{"compound": "orthorhombic In4PdLa", "space_group": "No. 63", "method": "PET-OMat-S (machine-learned potential)", "conventional cell volume [Å³]": 592.6, "number of formula units Z": 4}
{"compound": "CsKMgPb", "space_group": "Amm2", "method": "PET-OMAD-S (machine-learned potential)", "conventional cell volume [Å³]": 694.2, "number of atoms in the cell": 16}
{"compound": "Co3Fe3Cu2", "space_group": "Cmmm", "method": "PET-OMat-S (machine-learned potential)", "conventional cell volume [Å³]": 182.6, "number of atoms in the cell": 16, "volume per atom [Å³]": 11.41}
{"compound": "ZnScSe2", "space_group": "R-3m", "method": "PET-OMat-S (machine-learned potential)", "conventional cell volume (hexagonal axes, Z = 3) [Å³]": 251.7}
{"compound": "Cu2NF", "space_group": "P-4m2", "method": "PET-OMat-S (machine-learned potential)", "conventional cell volume [Å³]": 47.64, "number of atoms in the cell": 4, "volume per atom [Å³]": 11.91}
{"compound": "Pb2HgS2I2", "space_group": "C2/m", "method": "DFT-LDA", "conventional cell volume [Å³]": 422.1, "number of atoms in the cell": 14}
{"compound": "orthorhombic Ti2ZrHfSe8", "space_group": "No. 25", "method": "GGA-PBEsol", "conventional cell volume (12 atoms) [Å³]": 280.8}
{"compound": "Mg8Au2Sn", "space_group": "Cm", "method": "r²SCAN", "conventional cell volume [Å³]": 454.3, "number of formula units Z": 2, "volume per atom [Å³]": 20.65}
{"compound": "orthorhombic Ga2InAs3", "space_group": "No. 44", "method": "r²SCAN", "conventional cell volume (Z = 2) [Å³]": 294.4}
{"compound": "tetragonal Al2GaIn2P5", "space_group": "No. 119", "method": "r²SCAN", "conventional cell volume [Å³]": 448.8, "number of formula units Z": 2, "volume per atom [Å³]": 22.44}
{"compound": "orthorhombic CuCd5Pd2", "space_group": "No. 65", "method": "GGA-PBEsol", "conventional cell volume (16 atoms) [Å³]": 272.3, "volume per atom [Å³]": 17.02}
{"compound": "ScZrPt2Sn2", "space_group": "R3m", "method": "r²SCAN", "conventional cell volume (hexagonal axes) [Å³]": 390.1, "number of atoms in the cell": 18}
{"compound": "ZnP", "space_group": "Pbca", "method": "r²SCAN", "conventional cell volume (Z = 8) [Å³]": 274.7}
{"compound": "triclinic Mo4AgO6F14", "space_group": "No. 2", "method": "r²SCAN", "conventional cell volume (Z = 1) [Å³]": 385.0}
{"compound": "rhombohedral GaBP2", "space_group": "No. 160", "method": "r²SCAN", "conventional cell volume (hexagonal axes) [Å³]": 192.6, "number of atoms in the cell": 12}
{"compound": "RuIr2NbO8", "space_group": "Cmm2", "method": "PET-OMat-S (machine-learned potential)", "conventional cell volume [Å³]": 270.8, "number of formula units Z": 2}